| Compound | Space group | Functional | Valence band effective density of states Nv at room temperature [per cm³] | Separation of the two highest valence bands in the VBM spin channel [eV] | Energy spacing ΔE between the α- and β-spin valence-band tops [eV] |
|---|---|---|---|---|---|
| Ti2FeBa4O10 | Cmce | r2SCAN+U | 7e+20 | 0.00 | 0.46 |
| Ag2Mn2FeP3O12 | C2 | r2SCAN+U | 3.3e+20 | 0.00 | 0.31 |